Simulation summary

According to r2SCAN+rVV10, the (111) surface of RbVCl6 in C2/c has a surface energy of 0.17 J/m2. According to r2SCAN+rVV10, the (110) surface plane of Zr8C2O in C2/m has a surface energy of 2.08 J/m2. According to r2SCAN, the (10-13) surface plane of TiWC2 in P63/mmc has a surface energy of 2.88 J/m2. At the r2SCAN level, the (112) surface of CaV2O6 in I4mm shows a surface energy of 0.21 J/m2. According to r2SCAN, the (210) surface plane of antiperovskite Ca3GeN (terminated by half a layer of Ca2N, with CaGe beneath) has a surface energy of 1.00 J/m2. At the r2SCAN level, the (211) surface of W3Mo in Fm-3m shows a surface energy of 3.57 J/m2. According to r2SCAN+U, the (010) surface plane of Ba5Mo2O10 in Cc (terminated by half a layer of Ba4O2, with O beneath) has a surface energy of 0.67 J/m2. According to r2SCAN, the (100) surface of Mn2Ti3O8 in P4332 has a surface energy of 0.99 J/m2. According to r2SCAN, the (010) surface plane of NbCrTe5 in P21/m (5.7 Å film) has a surface energy of 0.52 J/m2. At the r2SCAN level, the (100) surface plane of KMnO4 in Pnma (O-terminated, with Mn, 2 O and KO beneath) shows a surface energy of 0.26 J/m2. At the r2SCAN level, the (110) surface of NaZn2InTe4 in I-42m shows a surface energy of 0.25 J/m2. According to r2SCAN, the (10-12) surface plane of Ti2Nb7MoTe16 in P-6m2 has a surface energy of 0.60 J/m2. At the r2SCAN level, the (116) surface plane of TaCo2Al5 in I4/mmm (no spin) shows a surface energy of 2.12 J/m2. At the PBEsol+D3(BJ) level, the (11-20) surface plane of CdZn4S2Te3 in R3m (6.2 Å film) (remark: doubtful: it includes the strain energy of another functional's geometry) shows a surface energy of 0.63 J/m2. At the r2SCAN level, the (10-14) surface of ZnHfO3 in R-3c shows a surface energy of 1.38 J/m2. At the r2SCAN+U+rVV10 level, the (101) surface plane of ZnMnGeO4 in Pnma shows a surface energy of 1.33 J/m2.